Q: What does r2SCAN+rVV10 give for half-Heusler HfCoBi (F-43m, #216)?
A: The conduction-band effective mass is 1.37 m_0.